barium fluoride (Ba₂F₅) (Ibam, no. 72) by r²SCAN → unit cell volume 471.1 Å³, number of atoms in the cell 28
Li2AuP (P63/mmc) by HSEsol → unit cell volume 119.0 Å³, number of formula units Z 2, volume per atom 14.88 Å³
Fe₂CoCu intermetallic (P2/m, no. 10) by CHGNet 0.3.0 (machine-learned potential) → unit cell volume (Z = 1) 45.94 Å³
NpLi₃Ge₂Se₆ (C2/m, no. 12) by r²SCAN → unit cell volume 523.2 Å³, number of formula units Z 2
Au₂RbPS₄ (I222, no. 23) by GGA-PBEsol → unit cell volume (16 atoms) 402.4 Å³
Sc₂MgZn₁₆ intermetallic (R3m, no. 160) by r²SCAN → unit cell volume (hexagonal axes, Z = 3) 865.3 Å³, volume per atom 15.18 Å³
scandium iridium silicide (ScIrSi₃) (I4mm, no. 107) by r²SCAN → unit cell volume 161.8 Å³, number of atoms in the cell 10, volume per atom 16.18 Å³
yttrium antimonide (YSb) (F4̄3m, no. 216) by GGA-PBEsol → unit cell volume 323.3 Å³, number of formula units Z 4, volume per atom 40.42 Å³
Zr₆PtIn intermetallic (Pm3̄, no. 200) by r2SCAN+SOC → unit cell volume (8 atoms) 169.3 Å³
CsAuF4 (Immm) by HSE → unit cell volume 491.8 Å³, number of atoms in the cell 24
NiCN₂ (P6̄m2, no. 187) by PET-OMat-S (machine-learned potential) → unit cell volume (8 atoms) 78.69 Å³, volume per atom 9.837 Å³
Ba₄SnGeBi₄ (Cm, no. 8) by optPBE-vdW → unit cell volume 785.8 Å³, number of formula units Z 2
MgLiBN₂ (I4̄m2, no. 119) by r²SCAN → unit cell volume 125.9 Å³, number of atoms in the cell 10
B2 BePd by r²SCAN → unit cell volume (2 atoms) 22.42 Å³, volume per atom 11.21 Å³
Hf5C4O (Immm) by HSE → unit cell volume 247.6 Å³, number of formula units Z 2, volume per atom 12.38 Å³
gamma-MoC (P6̄m2, no. 187) by GGA-PBEsol → unit cell volume 20.27 Å³, number of atoms in the cell 2, volume per atom 10.14 Å³
Y2AgGe (Amm2) by HSE → unit cell volume 194.6 Å³, number of formula units Z 2, volume per atom 24.32 Å³
magnesium carbide (MgC₂) (P4₂/mnm, no. 136) by HSE → unit cell volume 76.18 Å³, number of atoms in the cell 6
titanium indium nitride (Ti₃InN₄) (Pm3̄m, no. 221) by DFT-LDA → unit cell volume (Z = 1) 79.52 Å³, volume per atom 9.940 Å³
Mg2ZnCd3Se6 (P1) by r²SCAN → unit cell volume 322.7 Å³, number of atoms in the cell 12
SrCu2S2 (I4/mmm) by PET-OMAD-S (machine-learned potential) → unit cell volume 171.5 Å³, number of formula units Z 2
TiSHI (R3m, no. 160) by rVV10 → unit cell volume (hexagonal axes, 12 atoms) 215.6 Å³, volume per atom 17.97 Å³
zinc cadmium oxide (Zn₃CdO₄) (P4̄3m, no. 215) by MACE-MPA-0 (machine-learned potential) → unit cell volume 107.6 Å³, number of formula units Z 1
vanadium cobalt germanide (V₁₂CoGe₃) (Pmmm, no. 47) by r²SCAN → unit cell volume 208.6 Å³, number of formula units Z 1, volume per atom 13.04 Å³
cesium mercury selenide (Cs₂HgSe₂) (Pbam, no. 55) by r2SCAN-L → unit cell volume (Z = 2) 416.4 Å³
BiCd₂SbO₆ (R3̄, no. 148) by DFT-LDA → unit cell volume (hexagonal axes, Z = 3) 395.7 Å³, volume per atom 13.19 Å³
ThLiNH₂ (P4/mmm, no. 123) by r²SCAN → unit cell volume (Z = 1) 51.30 Å³, volume per atom 10.26 Å³
GaAgP₂Se₆ (P3̄1c, no. 163) by r2SCAN+D3(BJ) → unit cell volume (20 atoms) 468.3 Å³
tin oxide (SnO₂) (P6₂22, no. 180) by GGA-PBE → unit cell volume (9 atoms) 209.3 Å³, volume per atom 23.26 Å³
W2Au3P5 (P21/m) by r2SCAN+rVV10 → unit cell volume (20 atoms) 322.0 Å³
InBN2 (R3m) by DFT-LDA → unit cell volume (hexagonal axes, Z = 3) 122.1 Å³
Sr3PoO6 (P21/c) by r²SCAN → unit cell volume (Z = 2) 315.2 Å³